{"formula": "PtPdSn8", "sg": "C222", "xc": "PET-OMat-S (machine-learned potential)", "unit cell volume [Å³]": 497.8, "number of atoms in the cell": 20, "volume per atom [Å³]": 24.89}
{"formula": "HfZrO4", "sg": "P21/c", "xc": "DFT-PBEsol", "unit cell volume [Å³]": 150.0, "number of atoms in the cell": 12}
{"formula": "YFeRu", "sg": "Imma", "xc": "DFT (r2SCAN)", "unit cell volume [Å³]": 207.5, "number of atoms in the cell": 12, "volume per atom [Å³]": 17.29}
{"formula": "K3Mn2F7", "sg": "I4/mmm", "xc": "r²SCAN+U", "unit cell volume [Å³]": 377.5, "number of atoms in the cell": 24}
{"formula": "Fe3InCd2", "sg": "P4/mmm", "xc": "DFT (LDA)", "unit cell volume [Å³]": 88.19, "number of formula units Z": 1}
{"formula": "YPdAg4", "sg": "F-43m", "xc": "vdW-DF2", "unit cell volume [Å³]": 509.8, "number of formula units Z": 4}
{"formula": "CsIS3", "sg": "R3m", "xc": "DFT-PBEsol", "unit cell volume (hexagonal axes) [Å³]": 448.7, "number of atoms in the cell": 15}
{"formula": "NaLiCoS2", "sg": "Cm", "xc": "DFT (r2SCAN)", "unit cell volume [Å³]": 176.3, "number of atoms in the cell": 10}